Calculated properties

formula & space group & method & ratio of absorption cross-section to particle volume for a small sphere suspended in water at wavelengths of 400 to 700 nm [μm²/μm³] & ratio of absorption cross-section to particle volume for a small sphere suspended in water at wavelengths of 700 to 1350 nm [μm²/μm³] \\
\hline
CaAgGe & Imm2 & DFT-r2SCAN & 9.9 & 4.1 \\
SnPtSc$_2$ & P4/mmm & DFT-r2SCAN & 17 & 4.9 \\